Computed values

Q: What does r2SCAN give for AuNiO<sub>2</sub> (R-3m)?
A: The cell volume (hexagonal axes) is 136.7 Å³ and the number of formula units Z is 3.

Task: estimate the rev-vdW-DF2 result for MoTaS<sub>4</sub> (P-6m2).
Answer: cell volume (Z = 1) 111.6 Å³

Q: What does r²SCAN+U give for spinel cadmium manganite?
A: The cell volume is 336.0 Å³, the number of atoms in the cell is 28 and the volume per atom is 12.00 Å³.

Task: estimate the r2SCAN result for Sr<sub>2</sub>CuGa (R3m).
Answer: cell volume (hexagonal axes, 12 atoms) 402.4 Å³

Task: estimate the optB88-vdW result for EuCd2P2 (P-3m1).
Answer: cell volume 116.0 Å³, number of atoms in the cell 5 and volume per atom 23.20 Å³

Task: estimate the r²SCAN+rVV10 result for Ag<sub>2</sub>ReBr<sub>6</sub> (R-3).
Answer: cell volume (hexagonal axes, Z = 3) 711.2 Å³

Q: What does r2SCAN give for NiCu (Fd-3m)?
A: The cell volume (16 atoms) is 175.4 Å³.

Q: What does r²SCAN+U give for Ba<sub>2</sub>NbVO<sub>6</sub> (I4/mmm)?
A: The cell volume (Z = 2) is 265.8 Å³.